DFT-PBEsol gives Sr4PbSe5 (I4/mmm) (on the lattice of Sr4PbS5) a directionally averaged hole effective mass (harmonic mean) of 0.156 m_e.
DFT-r2SCAN gives Al2Ga3TlP6 (P3m1) a directionally averaged hole effective mass (harmonic mean) of 0.326 m_e.
DFT-PBEsol gives Ti4SrBa5O14 (Amm2) (under 1.5 GPa) (remark: doubtful) a directionally averaged hole effective mass (harmonic mean) of 1.293 m_e.
DFT-PBEsol gives Y2C3N6 (C2/m) (remark: doubtful) a directionally averaged hole effective mass (harmonic mean) of 1.456 m_e.
PBEsol+D3(BJ) predicts that BaNaAs (F-43m) has a directionally averaged hole effective mass (harmonic mean) of 1.221 m_e, an isotropic shear modulus μ (Hill approximation) of 11.88 GPa, a Hill Young's modulus EH of 31.62 GPa, an elastic constant C11 of 55.82 GPa and an elastic constant C12 of 18.79 GPa.
DFT-PBEsol predicts that NaNCO (R3m) (under 7.5 GPa) has a directionally averaged hole effective mass (harmonic mean) of 1.908 m_e.
DFT-PBEsol gives CaTiAs2O8 (C2/m) (remark: doubtful) a directionally averaged hole effective mass (harmonic mean) of 3.085 m_e.
DFT-r2SCAN gives Tl2NaKCl8 (I-4) (remark: doubtful) a directionally averaged hole effective mass (harmonic mean) of 2.799 m_e.
DFT-r2SCAN gives MgSn4Se5 (I4/m) a directionally averaged hole effective mass (harmonic mean) of 0.171 m_e, an isotropic shear modulus μ (Hill approximation) of 19.81 GPa, a Hill Young's modulus EH of 51.70 GPa, an elastic constant C11 of 99.42 GPa and an elastic constant C12 of 19.25 GPa.
DFT-r2SCAN predicts that SnPb2SrTe4 (P4/mmm) has a directionally averaged hole effective mass (harmonic mean) of 0.172 m_e.
DFT (LDA) gives boron monoselenide (R-3m) (under 2 GPa) a directionally averaged hole effective mass (harmonic mean) of 0.513 m_e.
DFT (LDA) predicts that carbon subsulfide (Cmce) (remark: doubtful) has a directionally averaged hole effective mass (harmonic mean) of 0.821 m_e.
DFT-PBEsol gives Sn3PbO8 (Pm) a directionally averaged hole effective mass (harmonic mean) of 1.918 m_e and an E_mix (ref. PbO2 and SnO2, both Pnma) of 9.841 meV atom⁻¹.
rVV10 predicts that C4H2N4S4 (C2/c) (at 6 GPa) (remark: doubtful) has a directionally averaged hole effective mass (harmonic mean) of 2.609 m_e.
DFT-r2SCAN predicts that VTaLa2O8 (I-4m2) (remark: doubtful) has a directionally averaged hole effective mass (harmonic mean) of 1.748 m_e.
AM05 predicts that LaAlS2 (Pmn21) has a directionally averaged hole effective mass (harmonic mean) of 0.762 m_e.